DFT results

SevenNet-l3i5 (machine-learned potential) run on rock-salt BaO (Fm-3m) finished: volume of the unit cell = 176.7 Å³, number of formula units Z = 4, volume per atom = 22.09 Å³
HSE06 hybrid DFT run on LiZn2GaO4 (I-4) finished: unit cell volume = 181.0 Å³, number of atoms in the cell = 16, volume per atom = 11.31 Å³
mBEEF run on Pd3In (Pm-3m) finished: unit cell volume = 63.27 Å³, number of atoms in the cell = 4
PET-MAD-S 1.6 (machine-learned potential) run on YIrAs (I41md) finished: unit cell volume = 241.8 Å³, number of formula units Z = 4
PET-OMat-S (machine-learned potential) run on MnPtNi2 (Cmmm) (remark: not the ground state) finished: conventional cell volume (8 atoms) = 102.1 Å³
r2SCAN meta-GGA run on Ca2Rh4GaSn3 (P-4m2) finished: unit cell volume (10 atoms) = 205.4 Å³
PBE+D3(BJ) run on Sb2SeTe2 (R3m) finished: unit cell volume (hexagonal axes) = 443.2 Å³, number of atoms in the cell = 15
DFT-LDA run on Cu2NbAs2 (P-3m1) finished: cell volume (Z = 1) = 77.68 Å³
r2SCAN meta-GGA run on Mn3B2 (P4/mbm) finished: unit cell volume = 88.50 Å³, number of formula units Z = 2
r2SCAN meta-GGA run on YPaN2Se (I4mm) finished: volume of the conventional unit cell = 183.8 Å³, number of formula units Z = 2, volume per atom = 18.38 Å³
PET-MAD-S 1.6 (machine-learned potential) run on CsBr (P63/mmc) finished: conventional cell volume (Z = 2) = 193.1 Å³
PBE+D3(BJ) run on wurtzite AlP finished: unit cell volume (Z = 2) = 80.82 Å³
optB88-vdW run on AuCuGaAl (Cmme) finished: volume of the conventional unit cell = 263.7 Å³, number of formula units Z = 4
DFT (PBEsol) run on Zn2PbSiN4 (Pm) finished: volume of the conventional unit cell = 100.3 Å³, number of atoms in the cell = 8, volume per atom = 12.54 Å³
r2SCAN meta-GGA run on Be4SiP4 (P-43m) finished: cell volume = 131.7 Å³, number of atoms in the cell = 9, volume per atom = 14.63 Å³
DFT (PBE) run on ZnHg2S2Se (P1) finished: unit cell volume = 310.8 Å³, number of formula units Z = 2